Computed values

Crystal, Symmetry, Case, Theory, Result, measured
intermetallic Ta4NbMo2, Cmmm, -, HSE12, electronic DOS in a window of about ±0.4 eV centered on the Fermi energy 0.555 states/eV per atom; ΔE_mix vs. P6/mmm Ta4Nb3 and P6/mmm Ta4Mo3 -12.89 meV/atom, -
intermetallic NbIr, P4/mmm, "nickel-on-iridium substitution (NiIr), substitution level 1/16", DFT-r2SCAN, electronic DOS in a window of about ±0.4 eV centered on the Fermi energy 0.795 states/eV per atom, -
Si6C5Sn, P3m1, -, DFT-r2SCAN, electronic DOS in a window of about ±0.4 eV centered on the Fermi energy 0.221 states/eV per atom, -
MnCoB2, Pmc21, at 6 GPa, SCAN, electronic DOS in a window of about ±0.4 eV centered on the Fermi energy 0.442 states/eV per atom; spin polarization around the Fermi energy -44.31 %; maximum site-projected spin moment 2.283 μB, -
barium zirconium aluminum oxide (Ba3ZrAl2O9), P-3m1, -, MS-B86bl, electronic DOS in a window of about ±0.4 eV centered on the Fermi energy 0.719 states/eV per atom, -
CaAl4, I4/mmm, "Sc substituting for Ca, 1 in 9", DFT-PBEsol, electronic DOS in a window of about ±0.4 eV centered on the Fermi energy 0.421 states/eV per atom, -
intermetallic AuZn2, Fm-3m, -, DFT-r2SCAN, electronic DOS in a window of about ±0.4 eV centered on the Fermi energy 0.345 states/eV per atom, -
intermetallic Ti5TaRu6, Cmmm, biaxially strained by -3% in the (100) plane, DFT-PBEsol, electronic DOS in a window of about ±0.4 eV centered on the Fermi energy 0.479 states/eV per atom; E_strain 38.76 meV/atom; mean biaxial stress (tension positive) -14.70 GPa, -
ordered Sr1.5Ca0.5Zn, P4/mmm, "neutral vacancy on the strontium sublattice (VSr) (14-fold site), 24-atom supercell", BLYP, electronic DOS in a window of about ±0.4 eV centered on the Fermi energy 0.905 states/eV per atom, -
intermetallic BaNi2Ga, R-3m, -, DFT-r2SCAN, electronic DOS in a window of about ±0.4 eV centered on the Fermi energy 0.635 states/eV per atom, -
HfTa2Si2, P4/mbm, "neutral Hf vacancy, 30-atom cell", DFT-r2SCAN, electronic DOS in a window of about ±0.4 eV centered on the Fermi energy 0.324 states/eV per atom, -
calcium magnesium rhodium nitride (CaMgRh2N2), Fmmm, -, AM05, electronic DOS in a window of about ±0.4 eV centered on the Fermi energy 0.408 states/eV per atom, -
intermetallic MoFeIrSn, R3m, -, DFT-PBEsol, electronic DOS in a window of about ±0.4 eV centered on the Fermi energy 0.983 states/eV per atom; maximum site-projected spin moment 2.645 μB, -
intermetallic RuPtAl2, P4/mmm, "P4/mmm chemical order, 67% hetero-pairs", mBEEF, electronic DOS in a window of about ±0.4 eV centered on the Fermi energy 0.164 states/eV per atom, -
CoRh2SeS3, R-3m, -, HSE03, electronic DOS in a window of about ±0.4 eV centered on the Fermi energy 0.519 states/eV per atom, -
CrPt3, I4/mmm, spins alternating (100) planes, MVS, electronic DOS in a window of about ±0.4 eV centered on the Fermi energy 0.941 states/eV per atom; maximum site-projected spin moment 3.334 μB, "CrPt3 (Pm-3m): ordered moment 2.22 μB (for Cr, 300 K, ordered alloy)"